First-principles data

Task: estimate the SevenNet-0 (machine-learned potential) result for Co (cobalt metal) (Fd-3m).
Answer: cell volume V 273.9 Å³ and number of atoms in the cell 24

Task: estimate the DFT-PBEsol result for Ta3NbRe2 (P4/mmm).
Answer: cell volume V 98.66 Å³ and number of atoms in the cell 6

Task: estimate the DFT-PBEsol result for La3Au2 (Fmmm).
Answer: cell volume V (20 atoms) 536.2 Å³

Task: estimate the DFT (LDA) result for SrGa2S4 (strontium gallium sulfide) (I422).
Answer: cell volume V 309.8 Å³ and number of formula units Z 2